Simulation summary

| Crystal | Space group | Theory | Result |
|---|---|---|---|
| Cd4ZnSe2Te3 | R3m | Stillinger-Weber (force field) | volume 30 Å³ per atom |
| Rb4CaCd3Br12 | Im-3m, No. 229 | r2SCAN+rVV10 | energy above hull 49 meV/atom; cohesive energy 2.97 eV/atom; density 4.18 g/cm³ |